DFT results

* HfRhIrCu in Pmmm, No. 47: r2SCAN volume of the unit cell 58.88 Å³, number of formula units Z 1
* MnZnTe2 in P-3m1, No. 164: MACE-MPA-0 (machine-learned potential) volume of the conventional unit cell 98.19 Å³, number of formula units Z 1, volume per atom 24.55 Å³
* BeCo in Pm-3m: PBE unit-cell volume 17.57 Å³, number of formula units Z 1
* PdSeI2 in P-1, No. 2: PBEsol unit cell volume (Z = 2) 225.4 Å³
* CaAgZn in Pnma, No. 62: r2SCAN unit-cell volume 261.5 Å³, number of atoms in the cell 12
* CrMo3 in Fm-3m, No. 225: MACE-MPA-0 (machine-learned potential) unit cell volume 234.9 Å³, number of atoms in the cell 16
* BeCu2SnS4 in I-42m: PBEsol cell volume (Z = 2) 287.2 Å³
* Sr2NiCu in P63/mmc: r2SCAN unit-cell volume 239.8 Å³, number of formula units Z 2, volume per atom 29.98 Å³
* ordered Sc1.5Ga0.5YN3 in P-6m2, No. 187: PET-MAD-S 1.6+D3(BJ) (machine-learned potential) unit cell volume (12 atoms) 170.9 Å³
* LiCa in P4/mmm: SevenNet-0 (machine-learned potential) unit-cell volume 62.62 Å³, number of atoms in the cell 2
* K2LiCdF6 in Fm-3m, No. 225: r2SCAN volume of the unit cell (40 atoms) 558.4 Å³, volume per atom 13.96 Å³
* ScB3N4 in Pm, No. 6: PBEsol cell volume 64.62 Å³, number of atoms in the cell 8, volume per atom 8.078 Å³
* Cu5Al4 in I4/mmm, No. 139: PBEsol unit cell volume 230.8 Å³, number of atoms in the cell 18
* C10H6ClNO2 in P2_1/c, No. 14: r2SCAN+rVV10 volume of the conventional unit cell (Z = 4) 852.0 Å³
* La3Au2Si4 in C2/m, No. 12: SevenNet-0 (machine-learned potential) unit cell volume (Z = 2) 409.9 Å³
* YScN2 in Pmmn: PET-MAD-S 1.6 (machine-learned potential) volume of the conventional unit cell (Z = 2) 104.3 Å³